Calculated properties

Q: What does r2SCAN give for CsCl-type HfPd?
A: The bulk modulus B0 is 163 GPa.

Task: estimate the r2SCAN result for monoclinic Mg4AsPN6 (Cm, No. 8).
Answer: bulk modulus B0 154 GPa

Q: What does r2SCAN give for orthorhombic Lu3Cu3Ga8 (Immm, No. 71)?
A: The bulk modulus B0 is 98 GPa.

Task: estimate the r2SCAN result for monoclinic Ag2MoTe4O12 (C2/c, No. 15).
Answer: bulk modulus B0 41 GPa